crystal, symmetry, method, remark, excess enthalpy over a mechanical mixture of P42/mnm GeO2 and P42/mnm HfO2 [meV atom⁻¹]
Ge3HfO8, Immm, DFT (r2SCAN), doubtful: it includes the strain energy of another functional's geometry, 74.78